{"formula": "CuCoMnO4", "sg": "P4122, #91", "xc": "HSE06", "calculated band gap [eV]": 0.90}